Calculated properties

Within r2SCAN+rVV10, V2Se9 (C2/c) is found to have a total magnetic moment of 0.00 μB per formula unit.
Within WC, Fe<sub>3</sub>PdPt<sub>2</sub> (No. 156) (remark: another spin order may be lower) is found to have a total magnetic moment of 9.76 μB per formula unit.